Ga2SiSe in I-42d, B on Si's site | HSE06 hybrid DFT | (0/-1) thermodynamic transition level above the valence band edge 0.03 eV | (0/-1) thermodynamic transition level below the conduction band edge 1.72 eV
CrNi6Ga intermetallic in P4/mmm, #123 | r2SCAN meta-GGA | magnetic moment per atom 0.2 μB/atom
copper thallium aluminum sulfide Cu2TlAlS4 in I-42m, #121 | HSE06 hybrid DFT | calculated min. direct gap 0.964 eV | directionally averaged hole effective mass (harmonic mean) 0.443 mₑ
ZrFeCo4 intermetallic in F-43m, #216, point defect Zn_Fe, site fraction 1/4 | HSE06 hybrid DFT | N(E) within ~0.4 eV of E_F 0.410 states/eV per atom | spin polarization P close to the Fermi level -23.09 % | total magnetic moment per cell 34.7 μB | maximum spin magnetic moment on a single atom 3.417 μB
Rb3Mg2Br2Cl5 in I4/mmm, #139 | r2SCAN+rVV10 | mean atomic volume 28 Å³ per atom
MgAl2GeN4 in I-42m | r2SCAN meta-GGA | magnetic moment per atom 0.0 μB/atom
rock-salt HoP | r2SCAN + SOC (remark: The undoped crystal's own electrons and holes change the coefficient by 10 μV/K or more up to 10²⁰ per cm³ at 300 K, up to 10²¹ at 600 K and up to 10²¹ at 900 K, and the second set's often at heavier doping and lower temperature too. Those values, of which some even have their sign reversed, hang on the overlap, and on giving electrons and holes the same relaxation time. r2SCAN can close a real gap. In the DFT code and without spin-orbit coupling, HSE06 gives these bands no gap) | 300 K thermoelectric power (TEP) without doping -4 μV K⁻¹ | 600 K thermoelectric power (TEP) without doping -9 μV K⁻¹ | 900 K thermoelectric power (TEP) without doping -13 μV K⁻¹
cesium niobium selenide Cs3NbSe4 in Pnma, #62 | r2SCAN+rVV10 | cesium 5p occupation number per atom 6.0 | DOS-weighted average of E − E_VBM over occupied Cs 5p states -7.67 eV | niobium 4d occupation number per atom 3.9 | selenium 4p occupation number per atom 4.8 | DOS-weighted average of E − E_VBM over occupied Se 4p states -1.19 eV
potassium manganese chromium oxide K3MnCrO8 in R3m, #160 | r2SCAN meta-GGA (remark: signs depend on the cell's orientation) | Pockels coefficient r33 -26.9 pm/V | Pockels coefficient r13 6.02 pm/V | Pockels coefficient r51 3.92 pm/V | Pockels coefficient r22 -0.13 pm/V
Cu6GeNbS8 in P63mc, #186, 600 K | r2SCAN meta-GGA (remark: metallic, and in good metals electrons carry most of the heat; the lattice part leaves out scattering by electrons, so may be too high) | κ_L along a 2.4 W m⁻¹ K⁻¹ | κ_L,b 2.4 W m⁻¹ K⁻¹ | LTC along the c-axis 1.8 W m⁻¹ K⁻¹
CaHClF2 in P21/m, #11 | r2SCAN shifted to the HSE06 gap | direct absorption onset at α = 1 μm⁻¹ 7.75 eV | calculated offset of the absorption onset above the band gap 0.49 eV | direct absorption onset at α = 10 μm⁻¹ 7.91 eV | direct-transition absorption coefficient α(589 nm) 0.00 per μm | photovoltaic efficiency limit of a 0.5 μm film from direct optical transitions 0.0 %
lithium silver calcium chloride LiAgCaCl4 in Imma, #74 | r2SCAN meta-GGA | main component V_zz of the EFG tensor at Ca -1.24 ×10²¹ V/m² | electric field gradient asymmetry η at the calcium nucleus 0.42 | size of the Ca NMR quadrupolar coupling C_Q 1.22 MHz | position of the highest-frequency peak in the calcium NQR spectrum 0.257 MHz
lithium yttrium bromide LiYBr4 in P2/m, #10 | r2SCAN+D3(BJ) (remark: doubtful) | electron effective mass m* 0.95 mₑ
spinel MnFe2O4 in Fd-3m | r2SCAN+U shifted to the HSE06 gap | long-wavelength refractive index 2.31 | optical permittivity ε_opt 5.35 | n(589 nm) 2.58 | direct absorption onset at α = 1 μm⁻¹ 2.20 eV | calculated offset of the absorption onset above the band gap 0.57 eV | direct absorption onset at α = 10 μm⁻¹ 2.72 eV; vs experiment: refractive index 2.3 (jacobsite, at 589 nm)
RhCu5Al6 in Cmmm | r2SCAN meta-GGA (remark: metallic, and in good metals electrons carry most of the heat) | bulk-to-shear modulus ratio 2.38 | longitudinal sound velocity 6.12 km s⁻¹ | shear sound velocity 3.18 km s⁻¹ | v_m 3.55 km s⁻¹ | Θ_D 451 K | minimum lattice thermal conductivity 1.3 W m⁻¹ K⁻¹
ordered Sn0.75Ge0.25O2 in Immm, #71, electron carriers | r2SCAN + SOC | Seebeck coefficient S at room temperature and doping concentration 1e+18 cm⁻³ -302 μV K⁻¹ | Seebeck coefficient S at room temperature and doping concentration 1e+19 cm⁻³ -127 μV K⁻¹ | Seebeck coefficient S at room temperature and doping concentration 1e+20 cm⁻³ -33 μV K⁻¹